Computed values

1. PtNi6Co5 [No. 65]: r2SCAN enthalpy of formation -0.03 eV atom⁻¹
2. rhombohedral RbPrSe2(10-14) covered by cubic ZnTe(110): r2SCAN+rVV10 with HSE06 band edges (remark: 4f levels left out) valence-band edge of ZnTe above that of RbPrSe2 0.81 eV, conduction-band edge of ZnTe above that of RbPrSe2 0.33 eV
3. amorphous Zn80Mg11Ga9 oxide: r2SCAN+rVV10 (remark: a learned potential made the glass) site-averaged Ga Born charge 2.77 e, site-averaged Mg Born charge 2.01 e, site-averaged O Born charge -2.02 e, site-averaged Zn Born charge 2.05 e
4. GaN/In0.125Al0.5Ga0.375N on GaN(0001): HSE06+SOC conduction-band edge of In0.125Al0.5Ga0.375N above that of GaN 0.154 eV, computed energy gap of GaN 3.223 eV, computed energy gap of In0.125Al0.5Ga0.375N 3.509 eV
5. cubic Cr(100) on a trigonal Te(10-10) substrate: r2SCAN+rVV10 with HSE06 band edges (remark: this method failed a lab check: a barrier's change between two metals on one substrate) Ec − EF at the interface 0.23 eV, EF − Ev at the interface 0.18 eV
6. Hf2NiPdSn2 [Pm]: r2SCAN CBM effective mass 0.60 m_e
7. spinel CdY2Se4: r2SCAN+rVV10 CBM effective mass 0.22 m_e
8. Nb6C2O3N [No. 8]: r2SCAN mean separation ⟨d⟩ between nitrogen and its 5 closest neighbors 2.152 Å, mean separation ⟨d⟩ between oxygen and its 5 closest neighbors 2.193 Å